{"formula": "Hf5Ge3B", "sg": "P63/mcm", "xc": "r2SCAN", "density of states at the Fermi level [per eV per atom]": 0.53}
{"formula": "V8W5", "sg": "R-3m", "xc": "r2SCAN", "density of states at the Fermi level [per eV per atom]": 0.51}
{"formula": "Ba2CdRuO6", "sg": "C2/m", "xc": "r2SCAN", "density of states at the Fermi level [per eV per atom]": 0.75}
{"formula": "Zr3Zn2Ga4", "sg": "C2/m", "xc": "r2SCAN", "density of states at the Fermi level [per eV per atom]": 0.26}
{"formula": "Ti5GaGe3", "sg": "P63/mcm", "xc": "r2SCAN", "density of states at the Fermi level [per eV per atom]": 0.60}
{"formula": "La5Co2Te2", "sg": "Cmcm", "xc": "r²SCAN+rVV10", "density of states at the Fermi level [per eV per atom]": 0.61}
{"formula": "NbWIr2", "sg": "P4/mmm", "xc": "r2SCAN", "density of states at the Fermi level [per eV per atom]": 0.65}
{"formula": "GaCr2O6", "sg": "P42/mnm", "xc": "r²SCAN+U", "density of states at the Fermi level [per eV per atom]": 0.31}
{"formula": "La4Rh2Au5", "sg": "P2/m", "xc": "r2SCAN", "density of states at the Fermi level [per eV per atom]": 0.45}
{"formula": "Sr2IrC", "sg": "Immm", "xc": "r²SCAN+rVV10", "density of states at the Fermi level [per eV per atom]": 0.52}
{"formula": "Ti2Au3Zn3", "sg": "R3m", "xc": "r2SCAN", "density of states at the Fermi level [per eV per atom]": 0.30}
{"formula": "BiSb", "sg": "R3m", "xc": "r²SCAN+rVV10", "density of states at the Fermi level [per eV per atom]": 0.021}